Calculated properties

Q: What does DFT-HSE06 give for Y7LuC3N in R3m (at 3 GPa)?
A: The density of states within about 0.4 eV of the Fermi level is 0.463 states/eV per atom.